[hybrid DFT (HSE06)] monoclinic ZrO2 [P21/c], Al on Zr's site next to C on O's site: transition level above valence band (+3/+2) = 3.13 eV, transition level below conduction band (+3/+2) = 2.08 eV, transition level above valence band (+2/+1) = 3.29 eV, transition level below conduction band (+2/+1) = 1.92 eV, transition level above valence band (+1/-3) = 3.61 eV, transition level below conduction band (+1/-3) = 1.60 eV